Calculated properties

With r²SCAN, we obtain for tetragonal Sr₂Pt₄CuSn₃ [P4̄m2] a volume of the conventional unit cell of 221.3 Å³ and a number of atoms in the cell of 10.

With PET-OMat-S (machine-learned potential), we obtain for triclinic SnGeSe₃S [P1] a unit cell volume of 187.4 Å³, a number of formula units Z of 1 and a volume per atom of 31.24 Å³.

With r²SCAN, we obtain for YCu2Er [Fm-3m] a unit cell volume of 325.6 Å³, a number of atoms in the cell of 16 and a volume per atom of 20.35 Å³.

Calculations on K2SrSb2O7 [C2/c] with r²SCAN yield a unit cell volume of 816.5 Å³ and a number of formula units Z of 4.

Calculations on CoSnF7 [Imma] with r²SCAN+U+rVV10 yield a cell volume V of 520.2 Å³, a number of formula units Z of 4 and a volume per atom of 14.45 Å³.

Calculations on YCoP [P63/mmc] with r²SCAN yield a unit cell volume (12 atoms) of 202.2 Å³.

With r²SCAN, we obtain for Ta3Fe [Pm-3n] a conventional cell volume (Z = 2) of 128.6 Å³ and a volume per atom of 16.08 Å³.

Calculations on orthorhombic Li₂MgF₄ [Imma] with r²SCAN yield a volume of the unit cell of 279.7 Å³ and a number of formula units Z of 4.